Computed values

orthorhombic Si7C (Pmm2, orthorhombic) by hybrid DFT (HSE06) -> calculated E_g 0.21 eV
MgZr2Rh2 (P4/mbm) by DFT (r2SCAN) -> G-modulus 39.0 GPa, tensile modulus 107 GPa, Poisson's ratio (μ) 0.37, calculated density 7.32 g cm⁻³, K 135 GPa, universal anisotropic index 0.29
BaPd2Zn9 (I41/amd) by DFT (r2SCAN) -> plasma frequency ω_p 3.51 eV, root-mean-square Fermi velocity 3.81 ×10⁵ m/s, resistivity–mean free path product (ρλ) 17.1 ×10⁻¹⁶ Ω m², lowest plasma frequency ω_p 3.44 eV, maximum plasma frequency 3.67 eV, ρ × λ (best axis) 15.4 ×10⁻¹⁶ Ω m²
tetragonal CuIn3As2Se2 (P-4m2, tetragonal) by r2SCAN+rVV10 -> average volume per atom 26.2 Å³ per atom